formula & space group & system & functional & remark & (+/0) defect level above the top of the valence band [eV] & (+/0) defect level below the bottom of the conduction band [eV] \\
\hline
SrGa2Si2O8 & P2_1/c, monoclinic & Er atom occupying a Sr lattice site (Er_Sr) & r²SCAN with HSE06 band edges & 4f levels left out & 5.03 & 0.93 \\